formula, symmetry, case, theory, remark, Seebeck coefficient S at T = 600 K and doping concentration 1e+18 cm⁻³ [μV/K], Seebeck coefficient S at T = 600 K and doping concentration 1e+19 cm⁻³ [μV/K], Seebeck coefficient S at T = 600 K and doping concentration 1e+20 cm⁻³ [μV/K], Seebeck coefficient S at T = 600 K and doping concentration 1e+21 cm⁻³ [μV/K]
AlCCl4CuO, P-1, conduction electrons, r²SCAN + spin-orbit coupling, "The electrons are so heavy that they may hop rather than move in bands, which the calculation assumes", -829, -630, -432, -233
CuAu2InO6, C2/c, holes, r²SCAN + spin-orbit coupling, "The undoped crystal's own electrons and holes change the coefficient by 10 μV/K or more up to 10¹⁹ per cm³ at 600 K and up to 10²⁰ at 900 K, and the second set's often at heavier doping and lower temperature too. Those values, of which some even have their sign reversed, hang on the gap, and on giving electrons and holes the same relaxation time. r2SCAN usually makes a gap too narrow. HSE06 gives these bands a gap of 1.81 eV; The holes are so heavy that they may hop rather than move in bands, which the calculation assumes", 23, 568, 406, 207
BiSb3Te6, R-3m, mobile holes (h⁺), r²SCAN + spin-orbit coupling, "The undoped crystal's own electrons and holes change the coefficient by 10 μV/K or more up to 10¹⁸ per cm³ at 300 K, up to 10¹⁹ at 600 K and up to 10²⁰ at 900 K, and the second set's often at heavier doping and lower temperature too. Those values hang on the gap, and on giving electrons and holes the same relaxation time. r2SCAN usually makes a gap too narrow. HSE06 gives these bands a gap of 0.14 eV", 68, 140, 180, 52
potassium metatitanate, Cmcm, mobile holes (h⁺), r²SCAN + spin-orbit coupling, -, 793, 595, 398, 208